[r2SCAN] Ca2MgAu2Al3 (space group Cm, No. 8): interband ε2 averaged over 800–2500 nm = 30
[r2SCAN] Mn2Co3Zn (space group Cmmm): interband ε2 averaged over 800–2500 nm = 28
[r2SCAN] Nd2NiB10 (space group Pbam, No. 55): interband ε2 averaged over 800–2500 nm = 20
[r2SCAN] Ru2AlP (space group Cmcm): interband ε2 averaged over 800–2500 nm = 22
[r2SCAN] Y3PdAl3Si2 (space group P-62m, No. 189): interband ε2 averaged over 800–2500 nm = 20
[r2SCAN] HfTa2Fe3 (space group P4/mmm): interband ε2 averaged over 800–2500 nm = 39
[r2SCAN] Ca2CuGe3 (space group P6/mmm, No. 191): interband ε2 averaged over 800–2500 nm = 11
[r2SCAN] Gd4BC2Br3 (space group P21/m, No. 11): interband ε2 averaged over 800–2500 nm = 5.3